Simulation summary

formula, space group, method, result
Ni2PtSn intermetallic, "Fm-3m, no. 225", r2SCAN, unscreened plasma energy of free electrons 6.37 eV; lowest plasmon 13.85 eV; plasmonic quality −ε1/ε2 at 633 nm 0.39; sunlight absorbed by an opaque piece 38 %; daylight through a 10 nm film 35 %; mean interband ε2 from 800 to 2500 nm 20
Sc3Ni4Sn2, P-3m1, r2SCAN, unscreened plasma energy of free electrons 2.42 eV; least unscreened plasma energy over polarisations 2.14 eV; lowest plasmon 14.52 eV; sunlight absorbed by an opaque piece 49 %; daylight through a 10 nm film 31 %; width of hyperbolic range 0.00 eV
SrMo2Si2C, "P4/mmm, no. 123", r2SCAN, unscreened plasma energy of free electrons 3.60 eV; least unscreened plasma energy over polarisations 2.41 eV; lowest plasmon 17.11 eV; sunlight absorbed by an opaque piece 47 %; daylight through a 10 nm film 22 %; width of hyperbolic range 0.00 eV
MnRhZn6, P-6m2, r2SCAN, unscreened plasma energy of free electrons 4.86 eV; least unscreened plasma energy over polarisations 4.39 eV; lowest plasmon 14.01 eV; sunlight absorbed by an opaque piece 40 %; daylight through a 10 nm film 29 %; width of hyperbolic range 0.00 eV
TaCrPt2, P4/mmm, r2SCAN, unscreened plasma energy of free electrons 4.90 eV; least unscreened plasma energy over polarisations 4.40 eV; lowest plasmon 14.13 eV; sunlight absorbed by an opaque piece 42 %; daylight through a 10 nm film 15 %; width of hyperbolic range 0.00 eV
BaIn2 intermetallic, "Imma, no. 74", r2SCAN, unscreened plasma energy of free electrons 2.19 eV; least unscreened plasma energy over polarisations 1.79 eV; lowest plasmon 10.32 eV; sunlight absorbed by an opaque piece 42 %; daylight through a 10 nm film 16 %; width of hyperbolic range 0.00 eV
YAl intermetallic, "Cmcm, no. 63", r2SCAN, unscreened plasma energy of free electrons 2.62 eV; least unscreened plasma energy over polarisations 1.90 eV; lowest plasmon 13.49 eV; plasmonic quality −ε1/ε2 at 633 nm 0.18; sunlight absorbed by an opaque piece 42 %; daylight through a 10 nm film 27 %
LiOsO4, P2/c, r2SCAN, unscreened plasma energy of free electrons 2.03 eV; least unscreened plasma energy over polarisations 0.76 eV; lowest plasmon 1.73 eV; width of clear window above plasmon 0.78 eV; sunlight absorbed by an opaque piece 68 %; daylight through a 10 nm film 84 %
ScNiPtZn intermetallic, "I-4m2, no. 119", r2SCAN, unscreened plasma energy of free electrons 5.05 eV; least unscreened plasma energy over polarisations 3.51 eV; lowest plasmon 13.54 eV; plasmonic quality −ε1/ε2 at 633 nm 0.20; sunlight absorbed by an opaque piece 40 %; daylight through a 10 nm film 26 %
HfCo4Ru, F-43m, r2SCAN, unscreened plasma energy of free electrons 3.26 eV; lowest plasmon 9.63 eV; plasmonic quality −ε1/ε2 at 633 nm 0.22; sunlight absorbed by an opaque piece 36 %; daylight through a 10 nm film 21 %; mean interband ε2 from 800 to 2500 nm 62
LaTiGe3, P63/mmc, r2SCAN, unscreened plasma energy of free electrons 2.81 eV; lowest plasmon 15.57 eV; sunlight absorbed by an opaque piece 47 %; daylight through a 10 nm film 19 %; width of hyperbolic range 0.00 eV; mean interband ε2 from 800 to 2500 nm 30
La3RhPt2In3 intermetallic, "P-62m, no. 189", r2SCAN, unscreened plasma energy of free electrons 3.50 eV; least unscreened plasma energy over polarisations 3.28 eV; lowest plasmon 12.63 eV; plasmonic quality −ε1/ε2 at 633 nm 0.07; sunlight absorbed by an opaque piece 45 %; daylight through a 10 nm film 32 %
calcium yttrium zinc silicide (Ca2YZn4Si4), "Immm, no. 71", r2SCAN, unscreened plasma energy of free electrons 3.68 eV; least unscreened plasma energy over polarisations 2.26 eV; lowest plasmon 14.38 eV; sunlight absorbed by an opaque piece 52 %; daylight through a 10 nm film 29 %; width of hyperbolic range 0.00 eV
cesium silver cadmium bromide (Cs3Ag2CdBr9), "P-3m1, no. 164", r²SCAN+rVV10, unscreened plasma energy of free electrons 1.67 eV; least unscreened plasma energy over polarisations 1.46 eV; lowest plasmon 1.60 eV; width of clear window above plasmon 0.06 eV; sunlight absorbed by an opaque piece 73 %; daylight through a 10 nm film 95 %
Ca4YPd5 intermetallic, "P4/mmm, no. 123", r2SCAN, unscreened plasma energy of free electrons 4.66 eV; least unscreened plasma energy over polarisations 4.54 eV; lowest plasmon 9.79 eV; plasmonic quality −ε1/ε2 at 633 nm 1.3; sunlight absorbed by an opaque piece 33 %; daylight through a 10 nm film 47 %
FeIr2, I4/mmm, r2SCAN, unscreened plasma energy of free electrons 5.10 eV; least unscreened plasma energy over polarisations 4.33 eV; plasmonic quality −ε1/ε2 at 633 nm 0.35; sunlight absorbed by an opaque piece 27 %; daylight through a 10 nm film 10 %; width of hyperbolic range 0.00 eV
MgGa6 intermetallic, "P4/nbm, no. 125", r2SCAN, unscreened plasma energy of free electrons 5.68 eV; least unscreened plasma energy over polarisations 4.74 eV; lowest plasmon 13.65 eV; plasmonic quality −ε1/ε2 at 633 nm 0.56; sunlight absorbed by an opaque piece 24 %; daylight through a 10 nm film 7 %
ErCu4Cd intermetallic, "F-43m, no. 216", r2SCAN, unscreened plasma energy of free electrons 4.80 eV; lowest plasmon 10.01 eV; plasmonic quality −ε1/ε2 at 633 nm 0.42; sunlight absorbed by an opaque piece 38 %; daylight through a 10 nm film 23 %; mean interband ε2 from 800 to 2500 nm 31
1T-LiTiS2, -, r2SCAN, unscreened plasma energy of free electrons 2.31 eV; least unscreened plasma energy over polarisations 1.14 eV; lowest plasmon 1.50 eV; width of clear window above plasmon 0.64 eV; sunlight absorbed by an opaque piece 68 %; daylight through a 10 nm film 72 %
Sc6P2Te3S, C2/m, r2SCAN, unscreened plasma energy of free electrons 3.16 eV; least unscreened plasma energy over polarisations 1.95 eV; lowest plasmon 17.46 eV; sunlight absorbed by an opaque piece 59 %; daylight through a 10 nm film 47 %; width of hyperbolic range 0.52 eV
gold germanide (AuGe2), "Pnnm, no. 58", r2SCAN, unscreened plasma energy of free electrons 5.71 eV; least unscreened plasma energy over polarisations 3.82 eV; lowest plasmon 16.02 eV; sunlight absorbed by an opaque piece 38 %; daylight through a 10 nm film 13 %; width of hyperbolic range 0.00 eV
Ti2NbV intermetallic, "F-43m, no. 216", r2SCAN, unscreened plasma energy of free electrons 3.85 eV; lowest plasmon 9.51 eV; sunlight absorbed by an opaque piece 44 %; daylight through a 10 nm film 25 %; mean interband ε2 from 800 to 2500 nm 37
Zr3PtAu2Al3 intermetallic, "P-62m, no. 189", r2SCAN, unscreened plasma energy of free electrons 2.44 eV; least unscreened plasma energy over polarisations 2.01 eV; lowest plasmon 15.40 eV; sunlight absorbed by an opaque piece 46 %; daylight through a 10 nm film 22 %; width of hyperbolic range 0.00 eV
ScTiAl2 intermetallic, "P4/mmm, no. 123", r2SCAN, unscreened plasma energy of free electrons 3.75 eV; least unscreened plasma energy over polarisations 2.49 eV; lowest plasmon 15.35 eV; sunlight absorbed by an opaque piece 44 %; daylight through a 10 nm film 25 %; width of hyperbolic range 0.00 eV